| Formula | Symmetry | Functional | Result |
|---|---|---|---|
| MgAgAsO<sub>4</sub> | I-4, no. 82 | r2SCAN shifted to the HSE06 gap | real part of the refractive index at 589 nm with the electric field perpendicular to c 1.70; refractive index n<sub>c</sub> at 589 nm 1.69 |
| Rb3PbZn2F9 | P-3m1 | HSE06 | calculated band gap E<sub>g</sub> 5.51 eV |